DFT results

Hf4Cr in I4/m by HSE06 => unit-cell volume (10 atoms) 205.6 Å³
AsIn5N2P2 in R3m, no. 160 by HSE06 => unit-cell volume (hexagonal axes) 654.2 Å³, number of formula units Z 3